{"compound": "ZrMo2Fe9", "space_group": "R-3m", "method": "DFT-r2SCAN", "absolute value of the nuclear quadrupole coupling constant of molybdenum [MHz]": 1.78, "frequency of the uppermost Mo NQR line [MHz]": 0.535}
{"compound": "Ti2Pd9Sn", "space_group": "P4/mmm", "method": "DFT-r2SCAN", "unscreened free-electron (Drude) plasma energy [eV]": 2.12, "smallest principal value of unscreened ħω_p [eV]": 1.59, "Q_LSP (−ε′/ε″) at 633 nm": 0.04, "solar absorptance αs (opaque) [%]": 36, "VLT (10 nm film) [%]": 11, "spectral width of the hyperbolic regime [eV]": 0.00}
{"compound": "Co3Sn2Se2", "space_group": "R-3m", "method": "DFT-r2SCAN", "principal EFG component Vzz at the Co site [×10²¹ V/m²]": 2.28, "Co quadrupolar asymmetry parameter ηQ": 0.38, "absolute value of the nuclear quadrupole coupling constant of cobalt [MHz]": 23.2, "frequency of the uppermost Co NQR line [MHz]": 4.89, "principal EFG component Vzz at the Se site [×10²¹ V/m²]": -7.16, "Se quadrupolar asymmetry parameter ηQ": 0.00}
{"compound": "YMg11In", "space_group": "C2/m", "method": "DFT-r2SCAN", "remark": "metallic, and in good metals electrons carry most of the heat", "Pugh ratio (K/G)": 1.34, "longitudinal speed of sound [km s⁻¹]": 5.77, "S-wave velocity VS [km s⁻¹]": 3.53, "mean sound velocity vm [km s⁻¹]": 3.90, "Debye temperature [K]": 406, "glass limit of κ_lat [W m⁻¹ K⁻¹]": 0.87}
{"compound": "BaBiO2I", "space_group": "Cmcm", "system": "(1 1 0) facet, terminated by Ba over I, from the bulk band edges", "method": "DFT-r2SCAN", "surface ionization energy [eV]": 4.6}
{"compound": "Zr5Ge3", "space_group": "I4/mcm", "method": "DFT-r2SCAN", "plasma frequency [eV]": 2.47, "Fermi-surface rms average of vF [×10⁵ m/s]": 2.20, "interconnect figure of merit ρλ [×10⁻¹⁶ Ω m²]": 19.7, "minimum plasma frequency [eV]": 1.72, "ħω_p (max) [eV]": 2.77, "ρλ product along the best axis [×10⁻¹⁶ Ω m²]": 16.0}
{"compound": "GaAl2As3", "space_group": "Immm", "method": "DFT (LDA)", "lowest zone-center optical phonon frequency (negative if imaginary) [cm^-1]": 77.87}
{"compound": "Be2Cd2S3Se", "space_group": "P3m1", "method": "DFT-PBEsol", "incompressibility [GPa]": 66}
{"compound": "Sc3HfIr2", "space_group": "Pmc2_1", "method": "DFT-r2SCAN", "interband ε2 at 3 eV": 14, "interband ε2 at 5 eV": 12}
{"compound": "ordered Hf0.75Zr0.25O2", "space_group": "P1", "system": "at 300 K", "method": "DFT-r2SCAN", "κph [W m⁻¹ K⁻¹]": 9.4, "κ_lat without phonon-isotope scattering [W m⁻¹ K⁻¹]": 9.4, "lattice thermal conductivity at a grain size of 100 nm [W m⁻¹ K⁻¹]": 5.9, "phonon thermal diffusivity [mm²/s]": 3.3, "isochoric heat capacity per unit volume [MJ/(m³ K)]": 2.80, "heat-capacity-weighted relative anharmonic linewidth (% of phonon frequency)": 1.8}
{"compound": "K3Gd(PO4)2", "space_group": "P2_1/m", "system": "155Gd Mössbauer spectrum", "method": "DFT-r2SCAN", "Gd Mössbauer isomer shift with respect to a source in SmPd3 [mm/s]": 0.60, "Gd quadrupole interaction eQV_zz [mm/s]": -6.26, "principal EFG component Vzz at the Gd site [×10²¹ V/m²]": -14.2, "Gd quadrupolar asymmetry parameter ηQ": 0.04}
{"compound": "Al2TeSeCl2", "space_group": "Cm", "method": "r2SCAN+rVV10", "calculated direct band gap [eV]": 2.91, "calculated Eg^SOC [eV]": 2.78}
{"compound": "Zr6CdIn", "space_group": "F4_132", "system": "2 + 2 superlattice", "method": "PET-OMAD-S (machine-learned potential)", "GH [GPa]": 37.83, "modulus of elasticity (Hill average) [GPa]": 100.4, "νH": 0.327, "vL (polycrystal) [km s⁻¹]": 4.431, "vt (polycrystal) [km s⁻¹]": 2.247, "elastic-constant Debye temperature TD [K]": 269.8}
{"compound": "TaNi2Pt", "space_group": "Pmn21", "system": "(010) surface, no spin", "method": "DFT-r2SCAN", "surface energy per unit area [J/m²]": 2.2}
{"compound": "normal spinel magnesium orthostannate", "method": "DFT-r2SCAN", "formation enthalpy [eV per atom]": -2.5}
{"compound": "ZnBeSe2", "space_group": "I-42d", "system": "Be vacancy", "method": "r2SCAN with HSE06 band edges", "remark": "further charges may be stable", "charge-state transition level (1−/2−) referenced to the VBM [eV]": 1.35, "charge-state transition level (1−/2−) under the CBM [eV]": 2.26}